Calculated properties

CoNi3Ge4 (Pm, monoclinic) by r2SCAN meta-GGA → mean Bader charge (Co) -0.14 e, mean Bader charge (Ni) -0.16 e, mean Bader charge (Ge) 0.16 e
Ru5Ga4Ge (P4/mmm, tetragonal) by r2SCAN meta-GGA → mean Bader charge (Ru) -0.53 e, mean Bader charge (Ga) 0.56 e, mean Bader charge (Ge) 0.42 e